Computed values

r2SCAN meta-GGA predicts that ZrNiPdGa in F-43m has a L* (CIELAB colour) of 73, a redness (a*) of 0.00, a CIE 1976 b* coordinate of 2 and a C* of 2.
r2SCAN meta-GGA gives Ta2NbRu in P4/mmm a L* (CIELAB colour) of 80, a redness (a*) of 1, a CIE 1976 b* coordinate of 3 and a C* of 3.
r2SCAN meta-GGA predicts that Co2FeGe in P4/mmm has a L* (CIELAB colour) of 80, a redness (a*) of -1, a CIE 1976 b* coordinate of 4 and a C* of 4.
r²SCAN+rVV10 predicts that Ba3ZnGa in Cmcm has a L* (CIELAB colour) of 83, a redness (a*) of -4, a CIE 1976 b* coordinate of 2 and a C* of 5.
r2SCAN meta-GGA predicts that Y2Ru3Ir in P63/mmc has a L* (CIELAB colour) of 84, a redness (a*) of 0.00, a CIE 1976 b* coordinate of 3 and a C* of 3.
r2SCAN meta-GGA predicts that Sc7Pd2Se2 in Imm2 has a L* (CIELAB colour) of 71, a redness (a*) of 4, a CIE 1976 b* coordinate of 10 and a C* of 11.
r2SCAN meta-GGA gives Y6SbP2Se3 in C2/m a L* (CIELAB colour) of 52, a redness (a*) of -2, a CIE 1976 b* coordinate of -11 and a C* of 11.
r2SCAN meta-GGA predicts that Ba3Mg4Ge4 in Immm has a L* (CIELAB colour) of 78, a redness (a*) of -2, a CIE 1976 b* coordinate of -5 and a C* of 5.
r2SCAN meta-GGA gives Hf4Ni3Pt in Pmm2 a L* (CIELAB colour) of 77, a redness (a*) of 1, a CIE 1976 b* coordinate of 2 and a C* of 2.
r2SCAN meta-GGA gives NbRh6Ir2 in C2/m a L* (CIELAB colour) of 88, a redness (a*) of 0.00, a CIE 1976 b* coordinate of 2 and a C* of 2.
r²SCAN+rVV10 gives Ba3Ag4As4 in Immm a L* (CIELAB colour) of 71, a redness (a*) of -4, a CIE 1976 b* coordinate of -3 and a C* of 5.
r2SCAN meta-GGA predicts that Sc5TiN6 in C2/m has a L* (CIELAB colour) of 57, a redness (a*) of -9, a CIE 1976 b* coordinate of -6 and a C* of 11.
r2SCAN meta-GGA gives TaNiIrZn in F-43m a L* (CIELAB colour) of 75, a redness (a*) of 4, a CIE 1976 b* coordinate of -1 and a C* of 4.
r2SCAN meta-GGA gives NbPd6Cu5 in Cmmm a L* (CIELAB colour) of 85, a redness (a*) of -2, a CIE 1976 b* coordinate of 2 and a C* of 3.
r2SCAN meta-GGA gives CaCuAl in P-62m a L* (CIELAB colour) of 82, a redness (a*) of -9, a CIE 1976 b* coordinate of 11 and a C* of 14.
r2SCAN meta-GGA predicts that Ti4VN4 in I4/m has a L* (CIELAB colour) of 82, a redness (a*) of 2, a CIE 1976 b* coordinate of 3 and a C* of 3.
r2SCAN meta-GGA predicts that Ru3PdGa4 in Pmmm has a L* (CIELAB colour) of 74, a redness (a*) of 0.00, a CIE 1976 b* coordinate of -1 and a C* of 1.
r2SCAN meta-GGA gives Y2Rh2Ir3B4 in Fmmm a L* (CIELAB colour) of 77, a redness (a*) of 0.00, a CIE 1976 b* coordinate of 4 and a C* of 4.
r2SCAN meta-GGA predicts that ZrMnAl in Imma has a L* (CIELAB colour) of 76, a redness (a*) of 3, a CIE 1976 b* coordinate of 3 and a C* of 4.
r2SCAN meta-GGA gives ω-hafnium a L* (CIELAB colour) of 78, a redness (a*) of -1, a CIE 1976 b* coordinate of 0.00 and a C* of 1.
r2SCAN meta-GGA gives MgIn6Ga8 in R-3 a L* (CIELAB colour) of 94, a redness (a*) of 0.00, a CIE 1976 b* coordinate of 0.00 and a C* of 1.
r2SCAN meta-GGA gives Cs2Al2GeSi in P4mm a L* (CIELAB colour) of 69, a redness (a*) of -1, a CIE 1976 b* coordinate of -9 and a C* of 9.
r2SCAN meta-GGA predicts that Sr2Zn4Ge3Si in P-4m2 has a L* (CIELAB colour) of 75, a redness (a*) of -1, a CIE 1976 b* coordinate of -7 and a C* of 8.
r2SCAN meta-GGA predicts that SrCa2Zn4 in Immm has a L* (CIELAB colour) of 88, a redness (a*) of 3, a CIE 1976 b* coordinate of 3 and a C* of 4.
r2SCAN meta-GGA gives Ni3Bi2 in Ibam a L* (CIELAB colour) of 75, a redness (a*) of 2, a CIE 1976 b* coordinate of 4 and a C* of 5.
r2SCAN meta-GGA predicts that Rh2TiSb in I4/mmm has a L* (CIELAB colour) of 77, a redness (a*) of 1, a CIE 1976 b* coordinate of 0.00 and a C* of 1.
r2SCAN meta-GGA gives ordered SrMg2.5Zn2.5 in Pmmm a L* (CIELAB colour) of 87, a redness (a*) of 1, a CIE 1976 b* coordinate of 3 and a C* of 3.
r2SCAN meta-GGA gives CaLa2Cu in P4/mmm a L* (CIELAB colour) of 81, a redness (a*) of 1, a CIE 1976 b* coordinate of 6 and a C* of 6.
r2SCAN meta-GGA predicts that La8PdCu2 in C2/m has a L* (CIELAB colour) of 86, a redness (a*) of -3, a CIE 1976 b* coordinate of 7 and a C* of 8.
r2SCAN meta-GGA gives Sr4Mg3 in I4/mmm a L* (CIELAB colour) of 86, a redness (a*) of -1, a CIE 1976 b* coordinate of 6 and a C* of 6.
r2SCAN meta-GGA predicts that TaV2Mo2 in R-3m has a L* (CIELAB colour) of 82, a redness (a*) of 0.00, a CIE 1976 b* coordinate of 3 and a C* of 4.
r2SCAN meta-GGA gives Zr8C2N3 in C2/m a L* (CIELAB colour) of 71, a redness (a*) of 5, a CIE 1976 b* coordinate of 0.00 and a C* of 5.